First-principles data

tetragonal Hf2ZrC3 (I4/mmm)
functional: r2SCAN meta-GGA
unit-cell volume: 152.2 Å³
number of formula units Z: 2

rhombohedral Hg3Zn2SeTe4 (R3m)
functional: DFT (PBEsol)
unit-cell volume (hexagonal axes): 919.7 Å³
number of formula units Z: 3

CdZnGe2P4 (I-4)
functional: r2SCAN meta-GGA
unit-cell volume (16 atoms): 338.6 Å³
volume per atom: 21.16 Å³

cubic double perovskite Ba2LuBiO6
functional: BLYP+D3
unit-cell volume: 661.6 Å³
number of atoms in the cell: 40